{"formula": "triclinic copper tungstate", "sg": "P-1", "xc": "r2SCAN+U", "Λ_50 (r2SCAN+U phonon BTE, 300 K) [nm]": 31.8, "four-phonon scattering fraction for heat-carrying modes at 300 K from the Boltzmann transport equation with r2SCAN+U [%]": 12.3, "normalised phonon thermal conductivity κ_ph/κ_ph,bulk at grain size d = 50 nm and T = 300 K (r2SCAN+U) [%]": 60.1}
{"formula": "F2MnNiO2", "sg": "P2/c", "xc": "r2SCAN+U", "Λ_50 (r2SCAN+U phonon BTE, 300 K) [nm]": 40.7, "four-phonon scattering fraction for heat-carrying modes at 300 K from the Boltzmann transport equation with r2SCAN+U [%]": 4.7}